{"formula": "cubic Y₃ScO₆", "sg": "Ia-3, no. 206", "case": "Va_Sc", "xc": "r2SCAN with HSE06 band edges", "E_ZPL (electron capture, initial charge -2) [eV]": 3.63, "relaxation energy for electron capture in charge state -2 [eV]": 1.19, "avg. phonon energy (e⁻ capture at q = -2) [meV]": 52, "lower limit of the Huang-Rhys parameter for electron capture at q = -2": 22.8, "configuration-coordinate crossing-point barrier for electron capture by the -2 charge state [eV]": 1.25, "emission peak energy for radiative electron capture in charge state -2 [eV]": 2.44}
{"formula": "monoclinic Y₂ZnO₄", "sg": "C2/m, no. 12", "case": "Cl_O, 4i site at (0.3, 0, 0.93)", "xc": "r2SCAN with HSE06 band edges", "ZPL (h⁺ capture at q = -1) [eV]": 2.39, "structural relaxation energy after a defect of charge -1 captures a hole [eV]": 1.04, "mean phonon energy E_ph for capture of a hole by the -1 charge state [meV]": 41, "lower limit on the Huang–Rhys factor for hole capture by a center of charge -1": 25.5, "classical hole capture barrier from the configuration coordinate diagram (initial charge -1) [eV]": 0.43, "free-to-bound emission peak (radiative hole capture, initial q = -1) [eV]": 1.34}
{"formula": "cubic ordered GaAs₀.₇₅P₀.₂₅", "sg": "P-43m, no. 215", "case": "Va_P", "xc": "r2SCAN with HSE06 band edges", "remark": "further charges may be stable", "ZPL (h⁺ capture at q = 0) [eV]": 0.85, "structural relaxation energy after a defect of charge 0 captures a hole [eV]": 0.45, "mean phonon energy E_ph for capture of a hole by the 0 charge state [meV]": 14, "lower limit on the Huang–Rhys factor for hole capture by a center of charge 0": 32.4, "classical hole capture barrier from the configuration coordinate diagram (initial charge 0) [eV]": 0.08, "free-to-bound emission peak (radiative hole capture, initial q = 0) [eV]": 0.39}
{"formula": "rhombohedral CaSi(BO₃)₂", "sg": "R-3, no. 148", "case": "Va_Ca", "xc": "r2SCAN with HSE06 band edges", "E_ZPL (electron capture, initial charge -1) [eV]": 5.38, "relaxation energy for electron capture in charge state -1 [eV]": 1.53, "avg. phonon energy (e⁻ capture at q = -1) [meV]": 102, "lower limit of the Huang-Rhys parameter for electron capture at q = -1": 15.0, "configuration-coordinate crossing-point barrier for electron capture by the -1 charge state [eV]": 2.41, "emission peak energy for radiative electron capture in charge state -1 [eV]": 3.85}
{"formula": "β-aluminum fluoride", "case": "Liᵢ", "xc": "r2SCAN with HSE06 band edges", "ZPL (h⁺ capture at q = 0) [eV]": 9.36, "structural relaxation energy after a defect of charge 0 captures a hole [eV]": 0.98, "mean phonon energy E_ph for capture of a hole by the 0 charge state [meV]": 59, "lower limit on the Huang–Rhys factor for hole capture by a center of charge 0": 16.6, "classical hole capture barrier from the configuration coordinate diagram (initial charge 0) [eV]": 18.01, "free-to-bound emission peak (radiative hole capture, initial q = 0) [eV]": 8.38}
{"formula": "Zn3BeS4", "sg": "I-42m", "case": "Er on Zn's site, site 2a at 0 0 0", "xc": "r2SCAN with HSE06 band edges", "ZPL (h⁺ capture at q = 0) [eV]": 3.35, "structural relaxation energy after a defect of charge 0 captures a hole [eV]": 0.27, "mean phonon energy E_ph for capture of a hole by the 0 charge state [meV]": 37, "lower limit on the Huang–Rhys factor for hole capture by a center of charge 0": 7.4, "classical hole capture barrier from the configuration coordinate diagram (initial charge 0) [eV]": 8.61, "free-to-bound emission peak (radiative hole capture, initial q = 0) [eV]": 3.08}
{"formula": "Sr3TeS2", "sg": "Immm", "case": "S vacancy", "xc": "r2SCAN+rVV10 with HSE06 band edges", "remark": "further charges may be stable", "E_ZPL (electron capture, initial charge +2) [eV]": 1.63, "relaxation energy for electron capture in charge state +2 [eV]": 0.51, "avg. phonon energy (e⁻ capture at q = +2) [meV]": 18, "lower limit of the Huang-Rhys parameter for electron capture at q = +2": 27.6, "configuration-coordinate crossing-point barrier for electron capture by the +2 charge state [eV]": 0.62, "emission peak energy for radiative electron capture in charge state +2 [eV]": 1.12}
{"formula": "monoclinic SrLaMgTaO₆", "sg": "Pc, no. 7", "case": "Ti_Ta", "xc": "r2SCAN with HSE06 band edges", "E_ZPL (electron capture, initial charge 0) [eV]": 4.60, "relaxation energy for electron capture in charge state 0 [eV]": 1.09, "avg. phonon energy (e⁻ capture at q = 0) [meV]": 54, "lower limit of the Huang-Rhys parameter for electron capture at q = 0": 20.2, "configuration-coordinate crossing-point barrier for electron capture by the 0 charge state [eV]": 2.84, "emission peak energy for radiative electron capture in charge state 0 [eV]": 3.52}
{"formula": "orthorhombic Ca₄PdN₂", "sg": "Cmcm, no. 63", "case": "Va_N", "xc": "r2SCAN with HSE06 band edges", "remark": "further charges may be stable", "E_ZPL (electron capture, initial charge +2) [eV]": 0.44, "relaxation energy for electron capture in charge state +2 [eV]": 0.10, "emission peak energy for radiative electron capture in charge state +2 [eV]": 0.34, "emission linewidth at 300 K for electron capture by the +2 charge state [eV]": 0.17}
{"formula": "orthorhombic Ba₂Nb₂O₇", "sg": "Cmc2₁, no. 36", "case": "F_O, 4a site at (0, 0.3, 0.21)", "xc": "r2SCAN with HSE06 band edges", "ZPL (h⁺ capture at q = 0) [eV]": 3.45, "structural relaxation energy after a defect of charge 0 captures a hole [eV]": 0.44, "mean phonon energy E_ph for capture of a hole by the 0 charge state [meV]": 83, "classical hole capture barrier from the configuration coordinate diagram (initial charge 0) [eV]": 5.19, "free-to-bound emission peak (radiative hole capture, initial q = 0) [eV]": 3.01, "free-to-bound emission linewidth at 300 K (hole capture in charge state 0) [eV]": 0.47}
{"formula": "monoclinic SrBi₂O₄", "sg": "C2/m, no. 12", "case": "Ni_Bi, 4i site at (0.42, 0, 0.73)", "xc": "r2SCAN+rVV10 with HSE06 band edges", "remark": "further charges may be stable", "ZPL (h⁺ capture at q = -1) [eV]": 2.05, "structural relaxation energy after a defect of charge -1 captures a hole [eV]": 0.94, "mean phonon energy E_ph for capture of a hole by the -1 charge state [meV]": 49, "lower limit on the Huang–Rhys factor for hole capture by a center of charge -1": 19.0, "free-to-bound emission peak (radiative hole capture, initial q = -1) [eV]": 1.11}
{"formula": "hexagonal ordered W₀.₅Mo₀.₅Se₂", "sg": "P-6m2, no. 187", "case": "Va_Mo", "xc": "r2SCAN+rVV10 with HSE06 band edges", "ZPL (h⁺ capture at q = -2) [eV]": 1.00, "structural relaxation energy after a defect of charge -2 captures a hole [eV]": 0.07, "free-to-bound emission peak (radiative hole capture, initial q = -2) [eV]": 0.93, "free-to-bound emission linewidth at 300 K (hole capture in charge state -2) [eV]": 0.14}
{"formula": "Li2TaNbO6", "sg": "R3", "case": "W on Nb's site", "xc": "HSE06", "remark": "further charges may be stable", "ZPL (h⁺ capture at q = 0) [eV]": 4.08, "structural relaxation energy after a defect of charge 0 captures a hole [eV]": 0.98, "mean phonon energy E_ph for capture of a hole by the 0 charge state [meV]": 88, "lower limit on the Huang–Rhys factor for hole capture by a center of charge 0": 11.2, "classical hole capture barrier from the configuration coordinate diagram (initial charge 0) [eV]": 2.46, "free-to-bound emission peak (radiative hole capture, initial q = 0) [eV]": 3.10}
{"formula": "double perovskite Sr₂InTaO₆", "case": "N_O, 4e site (0.26, 0.71, 0.04)", "xc": "r2SCAN with HSE06 band edges", "E_ZPL (electron capture, initial charge 0) [eV]": 3.75, "relaxation energy for electron capture in charge state 0 [eV]": 1.22, "avg. phonon energy (e⁻ capture at q = 0) [meV]": 53, "lower limit of the Huang-Rhys parameter for electron capture at q = 0": 23.1, "configuration-coordinate crossing-point barrier for electron capture by the 0 charge state [eV]": 1.32, "emission peak energy for radiative electron capture in charge state 0 [eV]": 2.54}
{"formula": "cubic YAlF₆", "sg": "Fm-3m, no. 225", "case": "Al_Y", "xc": "r2SCAN with HSE06 band edges", "remark": "further charges may be stable", "E_ZPL (electron capture, initial charge +1) [eV]": 6.80, "relaxation energy for electron capture in charge state +1 [eV]": 3.16, "avg. phonon energy (e⁻ capture at q = +1) [meV]": 53, "lower limit of the Huang-Rhys parameter for electron capture at q = +1": 59.8, "configuration-coordinate crossing-point barrier for electron capture by the +1 charge state [eV]": 1.05, "emission peak energy for radiative electron capture in charge state +1 [eV]": 3.64}
{"formula": "gamma-germanium nitride", "case": "S_N", "xc": "r2SCAN with HSE06 band edges", "remark": "further charges may be stable", "ZPL (h⁺ capture at q = -1) [eV]": 2.91, "structural relaxation energy after a defect of charge -1 captures a hole [eV]": 0.76, "mean phonon energy E_ph for capture of a hole by the -1 charge state [meV]": 63, "lower limit on the Huang–Rhys factor for hole capture by a center of charge -1": 11.9, "classical hole capture barrier from the configuration coordinate diagram (initial charge -1) [eV]": 1.54, "free-to-bound emission peak (radiative hole capture, initial q = -1) [eV]": 2.16}